Calculated properties

r2SCAN+U+rVV10 predicts that FeF2·2H2O (C2/m) has an energy above the ground-state hull of 0.0 meV/atom and a mass density of 2.81 g/cm3.

RPBE predicts that Ti4As3 (310) (I-43d) (slab: large) has a hydrogen adsorption energy calculated with the RPBE functional of -0.821 eV, a ΔE_CO* (RPBE) of -2.06 eV and a H adsorption energy minus CO adsorption energy (RPBE) of 1.24 eV.

r2SCAN+U+rVV10 predicts that TlMgMnCl5 (C2/c) has a Tl 6s PDOS per atom integrated over occupied states of 2.0, an occupied Tl 6s band center relative to the valence band maximum of -2.72 eV, a Tl 6p PDOS per atom integrated over occupied states of 0.7, a Mn 3d PDOS per atom integrated over occupied states of 5.2, an occupied Mn 3d band center relative to the valence band maximum of -2.55 eV and a Cl 3p PDOS per atom integrated over occupied states of 5.6.

r2SCAN meta-GGA predicts that Au4SnSb3 (Imm2) has a plasma frequency ω_p of 5.44 eV, a Fermi-surface rms average of v_F of 8.09 ×10⁵ m/s, an electrical resistivity times electron MFP of 14.6 ×10⁻¹⁶ Ω m², an ω_p,min of 5.24 eV, a ħω_p (max) of 5.66 eV and a ρ × λ (best axis) of 13.8 ×10⁻¹⁶ Ω m².

r2SCAN meta-GGA gives SrIn2Sn (P2_1/m) a bare intraband plasma frequency ħω_p of 2.75 eV, a lowest of the three principal unscreened plasma energies of 1.82 eV, a position of the lowest plasmon resonance of 11.14 eV, a percentage of solar radiation absorbed by an opaque slab of 42 %, a visible light transmittance of a 10 nm film of 18 % and a hyperbolic bandwidth of 0.00 eV.

r2SCAN meta-GGA gives Sc2Rh3Zn (P-3m1) a hyperbolic bandwidth of 0.00 eV and an average interband contribution to Im(ε) in the 800–2500 nm range of 40.

r2SCAN meta-GGA gives lutetium molybdate (Lu2Mo3O12) (C2/c) (at T = 600 K) a frequency at which the normalised accumulated lattice thermal conductivity reaches 50% of 56 cm-1 and a frequency at which the normalised accumulated lattice thermal conductivity reaches 90% of 687 cm-1.

HSE06 with spin–orbit coupling gives MgHfN2 (I4_1/amd) an intrinsic σ/τ at 900 K of 0.00012 ×10¹⁸ per Ω m s.

r2SCAN meta-GGA predicts that La5In (P-62m) has a CIE 1976 lightness of 87, an a* value of -2, a CIELAB b* of 1 and a C*_ab of 2.

r2SCAN meta-GGA gives ordered In0.375Ga0.625Sb0.625As0.375 (Pmm2) (ε_biax = +1.5% in the (100) plane, all other strains zero) a ⟨d_NN⟩ of 2.647 angstrom, a shortest center-to-vertex distance in the Ga coordination polyhedron of 2.555 angstrom and a longest center-to-vertex distance in the Ga coordination polyhedron of 2.687 angstrom.

r2SCAN+rVV10 gives Cs2Cu2ZrSe4 (C222) a Cs 5p PDOS per atom integrated over occupied states of 6.0, an occupied Cs 5p band center relative to the valence band maximum of -8.58 eV, a Cu 3d PDOS per atom integrated over occupied states of 9.8, an occupied Cu 3d band center relative to the valence band maximum of -1.57 eV, a Zr 4d PDOS per atom integrated over occupied states of 3.0 and a Se 4p PDOS per atom integrated over occupied states of 4.8.

r2SCAN with HSE06 band edges predicts that a Tm dopant on an In site in LiInMo3O8 (P3m1) (growth conditions most conducive to defect formation) (remark: Its formation energy is below zero at every Fermi level, so either the crystal takes up this defect in bulk, or a competing phase that would limit it isn't listed) has a formation energy (charge 0, Fermi level at VBM) of -0.39 eV.

r2SCAN+rVV10 predicts that K2MnTiS4 (Fddd) has an average electron effective mass of 2.60 m_e.

PBEsol+DMFT gives a neutral Zr antisite on the Hf site in HfZr2CrN4 (I-4m2) (periodic cell with 32 atoms) a largest local d moment surviving at long times in the paramagnet of 3.067 Bohr magnetons and an instantaneous d-shell moment (maximum over sites) of 3.316 Bohr magnetons.

r2SCAN+SOC predicts that a Cu dopant on a Ta site in anti-CdI2-type tantalum hemicarbide (1 of 18 replaced) has a N(E) within ~0.4 eV of E_F of 0.262 states/eV per atom.

HSEsol gives beta-digallium triselenide (Cc) a calculated band gap of 2.10 eV. Experiment gives it a band gap of 2.04 eV (β, 77 K, indirect, electroabsorption).

r2SCAN meta-GGA gives MnCu4Au (Cmmm) a DOS at E_F with SOC of 0.34 per eV per atom.

r2SCAN meta-GGA gives the 121Sb Mössbauer spectrum of Pd6BeSb2 (P-62m) an isomer shift (IS) at the Sb site relative to InSb of 1.23 mm/s, a Sb quadrupole coupling constant of -4.84 mm/s, a V_zz at the Sb nucleus of 11.0 ×10²¹ V/m² and a η_Q(Sb) of 0.00.

r2SCAN meta-GGA predicts that tantalum borate (TaBO4) (I4_1/amd) has a mass-specific isochoric heat capacity at 298 K of 0.346 kJ/(kg K).

DFT-LDA predicts that ordered K2Na0.5Li0.5BP2 (Cm) has a K2NaBP2–K2LiBP2 mixing energy (C2/m endmembers as reference) of 4.395 meV/atom.

r2SCAN+U gives MgAl2VO6 (P1) a Mg root mean square displacement (1D RMSD) at 0 K of 0.048 angstrom, an Al root mean square displacement (1D RMSD) at 0 K of 0.043 angstrom, a V root mean square displacement (1D RMSD) at 0 K of 0.036 angstrom and an O root mean square displacement (1D RMSD) at 0 K of 0.050 angstrom.

r2SCAN meta-GGA predicts that La3As2O7Cl (P4_2/mnm) has a calculated smallest direct band-gap energy E_g,dir of 3.57 eV.

r2SCAN+rVV10 predicts that K4Ce3AcSe8 (R-3m) has a magnetic moment per atom of 0.06 μ_B/atom.

r2SCAN with spin–orbit coupling gives holes in Bi5CuS8 (C2) (remark: The undoped crystal's own electrons and holes change the coefficient by 10 μV/K or more up to 10²⁰ per cm³ at 300 K, up to 10²⁰ at 600 K and up to 10²¹ at 900 K, and the second set's often at heavier doping and lower temperature too. Those values, of which some even have their sign reversed, hang on the overlap, and on giving electrons and holes the same relaxation time. r2SCAN can close a real gap. HSE06 gives these bands a gap of 0.32 eV) a Seebeck coefficient S at T = 600 K and doping concentration 1e+18 cm⁻³ of -20 μV K⁻¹, a Seebeck coefficient S at T = 600 K and doping concentration 1e+19 cm⁻³ of -10 μV K⁻¹, a Seebeck coefficient S at T = 600 K and doping concentration 1e+20 cm⁻³ of 79 μV K⁻¹ and a Seebeck coefficient S at T = 600 K and doping concentration 1e+21 cm⁻³ of 72 μV K⁻¹.